Computed values

monoclinic ClKO₃ (space group P2₁/m) was studied in r2SCAN meta-GGA, where its volume of the conventional unit cell equals 168.7 Å³ and its number of formula units Z equals 2.